Crystal  Space group  Case  Method  Remark  Result
monoclinic Li2SnSe3  Cc  vacancy-mediated lithium self-diffusion, ion charge: 1, path: the easiest  HSE06 on a learned potential's paths  -  activation energy for migration 0.44 eV
Ge41Te31As20Sb8 glass  -  -  r2SCAN+rVV10  a learned potential made the glass  cv (harmonic, 500 K) 0.261 J/g·K; cv (harmonic, 600 K) 0.262 J/g·K
triclinic KCmCl4  P-1  -  r2SCAN+rVV10  -  max. atomic-sphere spin moment ms 6.66 Bohr magnetons
dolomite-type CaSn(BO3)2  -  at 600 kelvin  r2SCAN meta-GGA  -  phonon thermal conductivity 5.4 W/(m·K); lattice contribution to thermal conductivity in the isotopically pure limit 5.5 W/(m·K); phonon thermal conductivity for a grain size of 100 nm 4.1 W/(m·K); phononic thermal diffusivity 1.7 mm²/s; isochoric volumetric heat capacity 3.18 MJ/(m³ K); heat-capacity-weighted anharmonic linewidth-to-frequency ratio in percent 2.7
cubic MnGaCr4S8  F-43m  -  r2SCAN meta-GGA  -  computed energy gap 0.00 eV
orthorhombic Sc3Zr5  Pmm2  -  r2SCAN meta-GGA  -  shortest Sc–Zr bond length 3.18 angstrom; distance between nearest zirconium atoms 3.18 angstrom; distance between nearest scandium atoms 3.21 angstrom
tetragonal Cu2MnGeS4  I-42m  ε_biax = +2% in the (001) plane  r2SCAN meta-GGA  -  threshold energy for strong absorption (10 per micrometer) 1.925 eV; reflectivity at 589 nm 28.55 %; real part of the complex refractive index at 589 nm 3.157; extinction coefficient κ (λ = 589 nm) 0.626; real part of the complex refractive index at 193 nm 2.178; extinction coefficient κ (λ = 193 nm) 1.537
rhombohedral NaGaAlSnAs3  R3m  -  r2SCAN meta-GGA  -  bulk modulus K 43 GPa
Ti4Ta4Nb3  C2/m  -  r2SCAN meta-GGA  -  computed band gap in the presence of spin-orbit coupling 0.00 eV
monoclinic SrIn2(P2O7)2  C2/c  -  r2SCAN meta-GGA  -  shortest P–O bond length 1.49 angstrom; shortest In–O bond length 2.11 angstrom; shortest Sr–O bond length 2.66 angstrom
AgTlTe  Cmcm  -  M06-SX  doubtful: it includes the strain energy of another functional's geometry  energy per atom referenced to the Pnma structure -7.80 meV atom⁻¹
cubic Cs2CuAsCl6  Fm-3m  -  GAM  -  computed energy gap 1.01 eV